orthorhombic Ge₂ON₂ (space group No. 44), at 600 K | r²SCAN | lattice contribution to the thermal conductivity 27 W/mK | isotopically pure lattice thermal conductivity 28 W/mK | κph with boundary scattering for 100 nm grains 16 W/mK | thermal diffusivity α (lattice only) 10 mm²/s | CV/V 2.65 MJ/(m³ K) | specific-heat-weighted anharmonic phonon linewidth in percent of frequency 1.5